DFT results

Task: estimate the r2SCAN+D3(BJ)-ATM result for Sr5CaGeO8 in Immm, orthorhombic (remark: doubtful: it includes the strain energy of another functional's geometry).
Answer: mixing energy relative to Ca6GeO8 and Sr6GeO8 in the Fm-3m structure 14.23 meV per atom